Crystal, Space group, Case, Functional, WF [eV]
PrNi2Ge2, I4/mmm, "(001) surface, ending in half a plane of Pr over Ge", DFT (r2SCAN), 2.45
In4Mg3(151) slab, "Cmmm, no. 65", -, r2SCAN+rVV10, 3.88
Li2O3Ta(103) slab, "Immm, no. 71", -, DFT (r2SCAN), 2.18
Mo3Ta2Ti(110) slab, "P4/mmm, no. 123", 9.0 Å thick layer, DFT (LDA), 4.48
HfN4Zr3(10-11) slab, "R-3m, no. 166", "outermost layer N, subsurface Zr, N and Zr", DFT (r2SCAN), 4.04
HfSe6Ti2, "P-31m, no. 162", "free-standing 2D crystal, 2L", rVV10, 5.43
LaSi6Th2(11-20) slab, "P6/mmm, no. 191", -, DFT (r2SCAN), 4.33
CoZn(100) slab, "Pnma, no. 62", -, DFT-PBEsol, 4.78
In2S(10-10) slab, "P-3m1, no. 164", -, DFT (r2SCAN), 3.74
AuSb, Pnma, "(100) surface, 12.3 Å film", DFT-PBEsol, 4.40
W4Mo, I4/m, (321) surface, DFT (r2SCAN), 4.17
Al2Ca3Ge2(001) slab, "Immm, no. 71", -, DFT (r2SCAN), 2.12